DFT results

Task: estimate the PET-MAD-S 1.6 (machine-learned potential) result for B₂Ba₂MgS₆ (C2/m, #12).
Answer: energy of formation -1.52 eV/atom

Q: What does vdW-DF-cx give for Bi₂S₃Sb₂ (R3̄m, #166)?
A: The energy of formation is -0.27 eV/atom.

Task: estimate the PBEsol result for Zr2TaTiO8 (C222).
Answer: energy of formation -3.21 eV/atom

Q: What does r2SCAN give for MoTa₅W₆ (Immm, #71)?
A: The energy of formation is -0.10 eV/atom.

Q: What does OFR2 give for NbTa₂Te₈W (Pmm2, #25) (remark: doubtful: it includes the strain energy of another functional's geometry)?
A: The energy of formation is -0.33 eV/atom.

Q: What does r2SCAN+rVV10 give for RhTe₃Y₄ (P2/c, #13)?
A: The energy of formation is -1.40 eV/atom.

Q: What does r2SCAN+rVV10 give for BaNa₂Pb₂Se₃Te (R3m, #160)?
A: The energy of formation is -1.19 eV/atom.

Q: What does mBEEF give for ordered MgS₀.₁₂₅Se₀.₈₇₅ (P3m1, #156) (remark: doubtful: it includes the strain energy of another functional's geometry)?
A: The energy of formation is -1.45 eV/atom.